{"formula": "BaTiO₃ (BTO)", "sg": "#194", "case": "(10-10) surface, half a plane of Ba₂O₂ termination above 2 O", "xc": "r²SCAN", "surface energy γ [J m-2]": 0.79}
{"formula": "CdAg₁₆B₁₅Se₃₂", "sg": "#82", "case": "(1 1 0) surface", "xc": "r²SCAN", "surface energy γ [J m-2]": 0.18}
{"formula": "Si₁₆BC₁₄N", "sg": "#25", "case": "(1 0 0) surface", "xc": "r²SCAN", "remark": "may be polar", "surface energy γ [J m-2]": 3.07}
{"formula": "LiTa₂S₄ (lithium tantalum sulfide)", "sg": "#164", "case": "(0001) surface", "xc": "r2SCAN+rVV10", "surface energy γ [J m-2]": 0.21}
{"formula": "SrMg2As2", "sg": "P-3m1", "case": "(20-21) surface", "xc": "r²SCAN", "surface energy γ [J m-2]": 0.75}
{"formula": "WSi₂C₃", "sg": "#44", "case": "(0 1 0) surface, t_film = 14.3 Å", "xc": "GGA-PBEsol", "surface energy γ [J m-2]": 1.47}
{"formula": "In₂TiS₅ (indium titanium sulfide)", "sg": "#2", "case": "(0 1 0) surface", "xc": "r2SCAN+rVV10", "surface energy γ [J m-2]": 0.44}
{"formula": "Ta₂Cr₃Si (tantalum chromium silicide)", "sg": "#194", "case": "(20-21) surface, ISPIN = 1", "xc": "r²SCAN", "surface energy γ [J m-2]": 3.41}
{"formula": "Ni2V2O7", "sg": "P21/c", "case": "(010) surface, ending in O (out of Ni2O5) over V, O, Ni2O4 (out of Ni2O5) and O", "xc": "r2SCAN+U", "surface energy γ [J m-2]": 0.72}
{"formula": "Ba-Zn-Ga compound BaZn₃Ga", "sg": "#107", "case": "(1 0 0) surface, t_film = 6.7 Å", "xc": "r2SCAN+D3(BJ)-ATM+SOC", "surface energy γ [J m-2]": 0.92}
{"formula": "h-zirconium ruthenium phosphide", "case": "(10-10) surface, Zr termination above P", "xc": "r²SCAN", "surface energy γ [J m-2]": 2.41}
{"formula": "Li₆Fe₅CoAs₆ (lithium iron cobalt arsenide)", "sg": "#21", "case": "(0 0 1) surface", "xc": "r²SCAN", "surface energy γ [J m-2]": 0.37}
{"formula": "Bi₁₄O₂₄S", "sg": "#8", "case": "(0 1 0) surface", "xc": "r²SCAN", "surface energy γ [J m-2]": 0.64}
{"formula": "K₂Sn₃Te₅ (potassium tin telluride)", "sg": "#12", "case": "(1 0 0) surface, t_film = 13.6 Å", "xc": "BEEF-vdW", "remark": "doubtful: it includes the strain energy of another functional's geometry", "surface energy γ [J m-2]": 0.18}
{"formula": "Hf2MnSi2", "sg": "P4/mbm", "case": "(211) surface", "xc": "r²SCAN", "surface energy γ [J m-2]": 1.96}
{"formula": "ReO3", "sg": "P6/mmm", "case": "(10-10) surface, 6.2 Å film", "xc": "HSE12s+SOC", "remark": "doubtful: it includes the strain energy of another functional's geometry", "surface energy γ [J m-2]": 1.09}
{"formula": "Ga₅N₂P₂As", "sg": "#44", "case": "(1 0 0) surface, t_film = 7.3 Å", "xc": "HISS", "remark": "doubtful: it includes the strain energy of another functional's geometry", "surface energy γ [J m-2]": 0.86}
{"formula": "Pd-Zn compound Pd₅Zn₂", "sg": "#139", "case": "(1 0 7) surface", "xc": "DFT-LDA", "surface energy γ [J m-2]": 1.76}
{"formula": "Mn3Pt", "sg": "Pm-3m", "case": "(111) surface, 8.3 Å film", "xc": "mBEEF", "remark": "doubtful: it includes the strain energy of another functional's geometry", "surface energy γ [J m-2]": 1.83}
{"formula": "ordered Mg₀.₅Hg₀.₅Te", "sg": "#31", "case": "(1 0 0) surface, t_film = 11.5 Å", "xc": "DFT-LDA", "remark": "doubtful: it includes the strain energy of another functional's geometry", "surface energy γ [J m-2]": 0.34}
{"formula": "Rb₂NaYCl₆ (rubidium sodium yttrium chloride)", "sg": "#225", "case": "(1 1 0) surface", "xc": "r²SCAN", "surface energy γ [J m-2]": 0.21}
{"formula": "Ga₁₅CuAs₁₅I", "sg": "#8", "case": "(1 1 0) surface", "xc": "r²SCAN", "surface energy γ [J m-2]": 0.49}
{"formula": "Si₃O₆S", "sg": "#1", "case": "(1 0 0) surface", "xc": "r²SCAN", "surface energy γ [J m-2]": 1.52}
{"formula": "Cs₂N₃Br", "sg": "#127", "case": "(1 0 0) surface, t_film = 9.4 Å", "xc": "MACE-MPA-0 (machine-learned potential)", "surface energy γ [J m-2]": 0.17}
{"formula": "TbTe₃ (terbium tritelluride)", "sg": "#63", "case": "(0 1 0) surface, 2 Te termination above Tb", "xc": "r2SCAN+rVV10", "surface energy γ [J m-2]": 0.19}
{"formula": "AgAsF₇", "sg": "#62", "case": "(0 1 1) surface, F termination above F", "xc": "r²SCAN", "surface energy γ [J m-2]": 0.09}
{"formula": "BeGeSb₂", "sg": "#122", "case": "(1 1 0) surface, t_film = 10.3 Å", "xc": "HSE", "remark": "doubtful: it includes the strain energy of another functional's geometry", "surface energy γ [J m-2]": 0.77}
{"formula": "HfGe2F8", "sg": "C2/m", "case": "(201) surface, ending in Ge over 2 F and F", "xc": "r2SCAN+rVV10", "surface energy γ [J m-2]": 0.20}
{"formula": "Tm-Al compound TmAl₂", "sg": "#227", "case": "(1 0 0) surface, half a plane of Al termination above Tm", "xc": "r²SCAN", "surface energy γ [J m-2]": 1.57}
{"formula": "TaRb₂F₂Br₄", "sg": "#12", "case": "(1 1 0) surface, t_film = 17.8 Å", "xc": "HSE03+SOC", "remark": "doubtful: it includes the strain energy of another functional's geometry", "surface energy γ [J m-2]": 0.04}
{"formula": "ordered CsRb₁.₅K₀.₅TaO₄", "sg": "#146", "case": "(10-11) surface", "xc": "r²SCAN", "remark": "perhaps lowered by a distortion", "surface energy γ [J m-2]": 0.27}
{"formula": "PdAuAgCu", "sg": "P4mm", "case": "(110) surface, 4.0 Å film", "xc": "PET-MAD-S 1.6 (machine-learned potential)", "surface energy γ [J m-2]": 1.34}